Compound, Space group, Theory, Result, measured
La4CS3, P2/c, r²SCAN, elastic constant C11 144 GPa; elastic constant C12 49.1 GPa; elastic constant C13 63.3 GPa; elastic constant C22 141 GPa; elastic constant C23 60.4 GPa; elastic constant C33 129 GPa, -
LaSiTe3, P2_1/c, r2SCAN+rVV10, elastic constant C44 27.5 GPa; elastic constant C55 22.7 GPa; elastic constant C66 23.1 GPa; elastic constant C15 -1.9 GPa; elastic constant C25 2.2 GPa; elastic constant C35 1.8 GPa, -
Y2BaS4, Pnma, r2SCAN+rVV10, elastic constant C44 42.1 GPa; elastic constant C55 29.7 GPa; elastic constant C66 35.8 GPa, -
Cu2SeS3, Pm, r²SCAN, elastic constant C11 150 GPa; elastic constant C12 51.3 GPa; elastic constant C13 75.5 GPa; elastic constant C22 113 GPa; elastic constant C23 62.2 GPa; elastic constant C33 104 GPa, -
V4P3, Cmcm, r²SCAN, elastic constant C11 267 GPa; elastic constant C12 110 GPa; elastic constant C13 89.4 GPa; elastic constant C22 348 GPa; elastic constant C23 111 GPa; elastic constant C33 253 GPa, -
In3Ir2ZrY2, Amm2, r²SCAN, elastic constant C11 118 GPa; elastic constant C12 90.9 GPa; elastic constant C13 75.1 GPa; elastic constant C22 146 GPa; elastic constant C23 72.8 GPa; elastic constant C33 171 GPa, -
CuTeSe4, P2/c, r2SCAN+rVV10, elastic constant C11 46.8 GPa; elastic constant C12 22.8 GPa; elastic constant C13 29.6 GPa; elastic constant C22 64.7 GPa; elastic constant C23 27.7 GPa; elastic constant C33 52.5 GPa, -
Sc5Ca, Cm, r²SCAN, elastic constant C11 81.4 GPa; elastic constant C12 23.2 GPa; elastic constant C13 27.3 GPa; elastic constant C22 91.6 GPa; elastic constant C23 28.3 GPa; elastic constant C33 86.2 GPa, -
C6H14Cl2MnN2O4, P2_1, r2SCAN+rVV10, elastic constant C11 33.4 GPa; elastic constant C12 12.1 GPa; elastic constant C13 16.0 GPa; elastic constant C22 23.3 GPa; elastic constant C23 11.3 GPa; elastic constant C33 22.5 GPa, -
HfSiTe4, Cmc2_1, r2SCAN+rVV10, elastic constant C44 22.4 GPa; elastic constant C55 25.0 GPa; elastic constant C66 14.6 GPa, -
GaY2LaN, P4/mmm, r²SCAN, elastic constant C11 175 GPa; elastic constant C12 52.0 GPa; elastic constant C13 34.2 GPa; elastic constant C33 174 GPa; elastic constant C44 44.6 GPa; elastic constant C66 71.3 GPa, -
Mg2GeO4, Fd-3m, r²SCAN, elastic constant C11 295 GPa; elastic constant C12 118 GPa; elastic constant C44 126 GPa, "C11 = 300 GPa (spinel, single crystal, 298 K), C12 = 118 GPa (spinel, single crystal, 298 K), C44 = 126 GPa (spinel, single crystal, 298 K)"
TaNb3C4, Cmmm, r²SCAN, elastic constant C11 597 GPa; elastic constant C12 132 GPa; elastic constant C13 226 GPa; elastic constant C22 697 GPa; elastic constant C23 132 GPa; elastic constant C33 599 GPa, -
PdPt3Sb8, R-3, r²SCAN, elastic constant C15 -0.1 GPa, -
NbYCa2O6, P2_1/c, r²SCAN, elastic constant C11 245 GPa; elastic constant C12 115 GPa; elastic constant C13 85.5 GPa; elastic constant C22 285 GPa; elastic constant C23 84.1 GPa; elastic constant C33 264 GPa, -
Al3Co4Hf, P4/mmm, r²SCAN, elastic constant C11 329 GPa; elastic constant C12 61.3 GPa; elastic constant C13 100 GPa; elastic constant C33 324 GPa; elastic constant C44 123 GPa; elastic constant C66 85.5 GPa, -